Computed values

| Crystal | Space group | Method | Remark | Formation energy [eV/atom] |
|---|---|---|---|---|
| InAlPAs | Pmm2 | rVV10 | doubtful: it includes the strain energy of another functional's geometry | -0.36 |
| Sc4Co2Pd | R-3m | r2SCAN | - | -0.34 |